Simulation summary

We ran DFT-r2SCAN on triclinic BaCu(SO4)2 in P-1, triclinic and found that its bulk modulus K is 56 GPa.
We ran DFT-r2SCAN on rhombohedral Mg2Sc3TiS8 in R-3m, rhombohedral and found that its bulk modulus K is 77 GPa.
When monoclinic NbV3W in C2/m, monoclinic is calculated with DFT-r2SCAN, the bulk modulus K is 168 GPa.
We ran DFT-r2SCAN on orthorhombic CaY5Zn6 in Cmmm, orthorhombic and found that its bulk modulus K is 60 GPa.
We ran DFT-r2SCAN on hexagonal K2TiF6 in P63mc, hexagonal and found that its bulk modulus K is 28 GPa.
When tetragonal ScCoSi in P4/nmm, tetragonal is calculated with DFT-r2SCAN, the bulk modulus K is 122 GPa.
When MnTi4N5 in I4/mmm is calculated with DFT-r2SCAN, the bulk modulus K is 269 GPa.
When orthorhombic Hf3Ni4Si4 in Immm, orthorhombic is calculated with DFT-r2SCAN, the bulk modulus K is 189 GPa.
We ran r2SCAN+rVV10 on orthorhombic SnIBr in Pnma, orthorhombic and found that its bulk modulus K is 15 GPa.
We ran DFT-r2SCAN on A15 W3Si in Pm-3n, cubic and found that its bulk modulus K is 297 GPa.
When orthorhombic Ho2CoGe6 in Cmce, orthorhombic is calculated with DFT-r2SCAN, the bulk modulus K is 102 GPa.
When Zr2Ni2Sn in P42/mnm is calculated with DFT-r2SCAN, the bulk modulus K is 145 GPa.
When trigonal YSn2N3 in P-3m1, trigonal is calculated with PET-OMat-S (machine-learned potential), the bulk modulus K is 133 GPa.
We ran DFT-r2SCAN on monoclinic RbMn2S4 in P2/m, monoclinic and found that its bulk modulus K is 38 GPa.
We ran B3LYP, Reuss's bound, as under hydrostatic pressure on xenotime TbPO4 and found that its bulk modulus K is 135 GPa.
When hexagonal ScSnH in P-6m2, hexagonal is calculated with DFT-r2SCAN, the bulk modulus K is 79 GPa.